DFT results

r2SCAN gives Sr3TbRhO6 (R-3c) a cell volume (hexagonal axes, 66 atoms) of 941.2 Å³.

r²SCAN+U gives Sr2NpTiO6 (C2/m) a cell volume of 278.8 Å³ and a number of atoms in the cell of 20.

PBE+D3(BJ) predicts that AlGa2B3N3As3 (P-62m) has a cell volume (Z = 1) of 187.8 Å³ and a volume per atom of 15.65 Å³.

EAM (force field) gives Al4Ni (C2/m) a cell volume of 151.9 Å³ and a number of atoms in the cell of 10.

SevenNet-l3i5 (machine-learned potential) predicts that Fe4CoAl5 (P4/mmm) has a cell volume (Z = 1) of 117.9 Å³ and a volume per atom of 11.79 Å³.

WC gives Ta3NbSb4O4 (P1) a cell volume of 211.4 Å³ and a number of formula units Z of 1.

r2SCAN gives Mo4Fe2Si5 (Ibam) a cell volume (44 atoms) of 579.9 Å³ and a volume per atom of 13.18 Å³.

r2SCAN gives HfV3Al12 (P42/mnm) a cell volume (64 atoms) of 967.0 Å³.

r2SCAN predicts that MgAl2SiO6 (Cmcm) has a cell volume (80 atoms) of 742.4 Å³ and a volume per atom of 9.280 Å³.

PBEsol predicts that CuIn4GaO8 (F-43m) has a cell volume (Z = 4) of 712.7 Å³ and a volume per atom of 12.73 Å³.

r2SCAN predicts that Ni8Te (I4/mmm) has a cell volume (Z = 2) of 207.2 Å³.

r2SCAN predicts that RbFeTi2O6 (Immm) has a cell volume of 558.0 Å³ and a number of atoms in the cell of 40.

PBE predicts that AuCd2 (Fm-3m) has a cell volume of 284.9 Å³ and a number of formula units Z of 4.

PBEsol predicts that In2GaAlN4 (Pm) has a cell volume of 103.9 Å³, a number of formula units Z of 1 and a volume per atom of 12.99 Å³.

r2SCAN gives CaB2ZrS3O3 (P1) a cell volume (Z = 1) of 153.3 Å³.

HSE06 gives B20 FeGe (P213) a cell volume (8 atoms) of 111.7 Å³.